DFT results

| compound | symmetry | system | method | remark | result |
|---|---|---|---|---|---|
| CaCu<sub>8</sub>Sb<sub>4</sub> | #87 | - | r2SCAN meta-GGA | - | Fermi-level density of states g(E<sub>F</sub>) in the presence of SOC 0.29 per eV per atom |
| Sr<sub>3</sub>AlP<sub>3</sub> | #64 | Sm<sub>Sr</sub> center, Wyck. 8f, x/a = 0, y/b = 0.17, z/c = 0.15 | r²SCAN+rVV10 with HSE06 band edges | 4f levels left out | transition level ε(+1/0) measured from the VBM 1.76 eV; transition level ε(+1/0) measured down from the CBM 0.03 eV |